Simulation summary

vdW-DF-C09 run on triclinic P2S7 (P-1, triclinic) finished: computed largest Eg near the Fermi energy = 1.438 eV, computed energy separation between the highest filled and lowest empty states = 1.438 eV
HSE06 run on cubic magnesium germanide finished: computed largest Eg near the Fermi energy = 0.518 eV, computed energy separation between the highest filled and lowest empty states = 0.518 eV; vs experiment: band gap 0.57 eV (CaF2 type, indirect, optical)
HSE06 run on Sr2ZnAsBi (Cmc21) finished: computed largest Eg near the Fermi energy = 0.619 eV, computed energy separation between the highest filled and lowest empty states = 0.619 eV
r²SCAN run on Hf2MoO6 (P-1), Fe substituting for Mo, 1 in 4 finished: computed largest Eg near the Fermi energy = 0.799 eV, computed energy separation between the highest filled and lowest empty states = 0.027 eV
HISS run on rhombohedral KLaIn2Cl6 (potassium lanthanum indium chloride) (R3, rhombohedral) finished: computed largest Eg near the Fermi energy = 4.814 eV, computed energy separation between the highest filled and lowest empty states = 4.814 eV
HSE06+D3 run on monoclinic As2SSe2 (C2/m, monoclinic), substitutional tellurium impurity at the selenium site (3-fold site), 1 of 12 replaced finished: computed largest Eg near the Fermi energy = 1.041 eV, computed energy separation between the highest filled and lowest empty states = 1.041 eV; vs experiment: undoped As2SSe2 (amorphous): optical gap 1.62 eV (298 K, photon energy where absorption coefficient is about 8 cm-1, optical transmission)
HISS run on tetragonal Ba4Zr3O10 (barium zirconium oxide) (I4/mmm, tetragonal), substitutional cesium impurity at the barium site (9-fold site), 1 of 8 replaced finished: computed largest Eg near the Fermi energy = 3.965 eV, computed energy separation between the highest filled and lowest empty states = 0.000 eV, total magnetic moment per cell = 1 μ_B, largest single-site spin moment (m_max) = 0.485 μ_B
DD-PBE0 run on triclinic MgMn2P2O8F2 (P1, triclinic), neutral magnesium antisite on the manganese site (site 1 of 2), 30-atom simulation cell finished: computed largest Eg near the Fermi energy = 3.070 eV, computed energy separation between the highest filled and lowest empty states = 3.070 eV, total magnetic moment per cell = 11 μ_B, largest single-site spin moment (m_max) = 3.759 μ_B
DD-r²SCANH run on Mg2CuAs2O8 (P-1), neutral O vacancy (site 4 of 4), 26-atom cell (remark: doubtful) finished: computed largest Eg near the Fermi energy = 4.978 eV
HSE06 run on monoclinic BaCuCoF6 (barium copper cobalt fluoride) (C2, monoclinic) (remark: doubtful) finished: computed largest Eg near the Fermi energy = 3.292 eV
DD-RSH-CAM run on tetragonal SrCu2O4 (strontium copper oxide) (I4_1/a, tetragonal) finished: computed largest Eg near the Fermi energy = 3.182 eV, computed energy separation between the highest filled and lowest empty states = 3.182 eV
HSE06 run on MgTiTa2O8 (C2), neutral O vacancy (next to 2 Ta and 1 Ti), 48-atom cell finished: computed largest Eg near the Fermi energy = 2.830 eV, computed energy separation between the highest filled and lowest empty states = 1.583 eV
WC run on trigonal Mg2SiO4 (magnesium orthosilicate) (P-3m1, trigonal) finished: computed largest Eg near the Fermi energy = 4.761 eV, computed energy separation between the highest filled and lowest empty states = 4.761 eV; vs experiment: Mg2SiO4 (forsterite, Pnma): band gap 7.8 eV
evGW@r²SCAN run on orthorhombic ordered BaSe0.25Te0.75 (Pmmm, orthorhombic) finished: computed largest Eg near the Fermi energy = 2.814 eV, computed energy separation between the highest filled and lowest empty states = 2.814 eV
r²SCAN run on trigonal Ti2Sn3S6Se4 (P3m1, trigonal) finished: computed largest Eg near the Fermi energy = 0.333 eV, computed energy separation between the highest filled and lowest empty states = 0.333 eV
HSE06 run on monoclinic HfTi2VO8 (hafnium titanium vanadium oxide) (Cm, monoclinic), neutral vacant oxygen site (site 8 of 8), 36-atom simulation cell finished: computed largest Eg near the Fermi energy = 2.021 eV, computed energy separation between the highest filled and lowest empty states = 2.021 eV, total magnetic moment per cell = 5 μ_B, largest single-site spin moment (m_max) = 1.513 μ_B
PBEsol run on rhombohedral MgPbS2 (magnesium lead sulfide) (R-3m, rhombohedral) finished: computed largest Eg near the Fermi energy = 0.718 eV, computed energy separation between the highest filled and lowest empty states = 0.718 eV
DD-RSH-CAM run on rhombohedral K3ScCl6 (potassium scandium chloride) (R-3, rhombohedral), neutral vacant chlorine site, 30-atom simulation cell finished: computed largest Eg near the Fermi energy = 5.156 eV, computed energy separation between the highest filled and lowest empty states = 1.291 eV, total magnetic moment per cell = 1 μ_B, largest single-site spin moment (m_max) = 0.716 μ_B
LDA run on ScInS2 (R-3m), Pb substituting for In, 1 in 7 (remark: doubtful: the cells may differ in a second way, such as a distortion that only some of them made, so their differences needn't come from the stated change) finished: computed largest Eg near the Fermi energy = 0.328 eV
HSE06 run on orthorhombic SrLu2O4 (strontium lutetium oxide) (Cmcm, orthorhombic), substitutional indium impurity at the strontium site, 1 of 4 replaced finished: computed largest Eg near the Fermi energy = 2.010 eV, computed energy separation between the highest filled and lowest empty states = 1.037 eV, total magnetic moment per cell = 1 μ_B, largest single-site spin moment (m_max) = 0.191 μ_B
rev-vdW-DF2 run on CdI2-type silicon disulfide (P-3m1, trigonal), substitutional gold impurity at the silicon site, 1 of 9 replaced finished: computed largest Eg near the Fermi energy = 0.892 eV, computed energy separation between the highest filled and lowest empty states = 0.000 eV
MS2 run on orthorhombic WMo3Se4Te4 (Pmm2, orthorhombic) finished: computed largest Eg near the Fermi energy = 0.865 eV, computed energy separation between the highest filled and lowest empty states = 0.865 eV
vdW-DF run on orthorhombic ordered WS0.5Se1.5 (Imm2, orthorhombic), neutral native tungsten interstitial, 24-atom simulation cell (remark: doubtful: the cells may differ in a second way, such as a distortion that only some of them made, so their differences needn't come from the stated change) finished: computed largest Eg near the Fermi energy = 0.233 eV
DD-RSH-CAM run on RbMg4Bi3 (P4/mmm) finished: computed largest Eg near the Fermi energy = 0.972 eV, computed energy separation between the highest filled and lowest empty states = 0.972 eV
B3LYP run on orthorhombic NaGaBr4 (sodium tetrabromogallate) (Pnma, orthorhombic), substitutional sulfur impurity at the bromine site (site 1 of 3), 1 of 16 replaced finished: computed largest Eg near the Fermi energy = 2.302 eV, computed energy separation between the highest filled and lowest empty states = 2.290 eV, total magnetic moment per cell = 1 μ_B, largest single-site spin moment (m_max) = 0.541 μ_B
HSE06 run on rhombohedral Cd6HgS4Se3 (R3m, rhombohedral) finished: computed largest Eg near the Fermi energy = 1.334 eV, computed energy separation between the highest filled and lowest empty states = 1.334 eV
HSE06 run on orthorhombic ordered Cd0.25Hg0.75Se (Pmn2_1, orthorhombic) finished: computed largest Eg near the Fermi energy = 0.298 eV, computed energy separation between the highest filled and lowest empty states = 0.298 eV